r2SCAN with HSE06's shift gives amorphous HZO (Hf:Zr = 87:13) (remark: a learned potential made the glass) a calculated Tauc optical gap of 5.291 eV and a refractive index at 633 nm of 2.108.

r2SCAN with HSE06's shift gives amorphous germanium-tellurium-selenium (35 at.% Ge, 16 at.% Te and 49 at.% Se) (remark: a learned potential made the glass; this method failed a lab check: Tauc gap, between like materials) a calculated Tauc optical gap of 1.051 eV.

r2SCAN with HSE06's shift predicts that amorphous B26.2Li11.1Y7.1O55.6 (remark: a learned potential made the glass) has a calculated Tauc optical gap of 6.775 eV and a refractive index at 633 nm of 1.659.

r2SCAN with HSE06's shift predicts that amorphous Ta21.4Ti5.9Sr3.7O69 (remark: a learned potential made the glass) has a calculated Tauc optical gap of 4.522 eV and a refractive index at 633 nm of 2.097.